Computed values

compound	space group	theory	result
tetragonal Pb2TiRuO6	P4/mmm	DFT-PBE	unit-cell volume (Z = 1) 125.2 Å³; volume per atom 12.52 Å³
orthorhombic Lu2ReB6	Pmma	DFT-r2SCAN	unit cell volume 185.2 Å³; number of formula units Z 2; volume per atom 10.29 Å³
trigonal HgPbSe	P3m1	DFT-r2SCAN	unit-cell volume 93.39 Å³; number of atoms in the cell 3
monoclinic NiSn	C2/m	MACE-MPA-0 (machine-learned potential)	cell volume V (Z = 8) 270.4 Å³
rhombohedral GeCdZn5Se7	R3m	PET-OMat-S (machine-learned potential)	volume of the conventional unit cell (hexagonal axes) 1072 Å³; number of formula units Z 3
Ba2TiSnO6	P4/mmm	LDA+U	unit cell volume (10 atoms) 131.6 Å³; volume per atom 13.16 Å³
rhombohedral Mg5SSeTe3	R3m	DFT-PBEsol	unit cell volume (hexagonal axes) 884.9 Å³; number of formula units Z 3; volume per atom 29.50 Å³
orthorhombic EuF3	Pnma	r2SCAN+D4	unit-cell volume (16 atoms) 202.4 Å³; volume per atom 12.65 Å³
hexagonal Hg3Cd	P63/mmc	r2SCAN+rVV10	volume of the conventional unit cell 184.5 Å³; number of atoms in the cell 8
orthorhombic HfZrNb2N4	Pmm2	DFT-PBEsol	cell volume (8 atoms) 87.81 Å³
hexagonal CsTl3F4	P63mc	DFT-r2SCAN	cell volume V 425.6 Å³; number of atoms in the cell 16; volume per atom 26.60 Å³
trigonal YAl2Si2	P-3m1	PET-OMat-S (machine-learned potential)	unit cell volume 100.7 Å³; number of atoms in the cell 5
orthorhombic MgCdSb4	F222	r2SCAN+rVV10	unit cell volume (24 atoms) 739.4 Å³
Mg2Cd3Se5	I-4m2	DFT-PBEsol	unit-cell volume 546.1 Å³; number of atoms in the cell 20; volume per atom 27.31 Å³
w-BN	P63mc	revPBE	unit cell volume (Z = 2) 24.06 Å³
rhombohedral MnZnSn2O6	R3	r2SCAN+rVV10	volume of the unit cell (hexagonal axes, 30 atoms) 348.0 Å³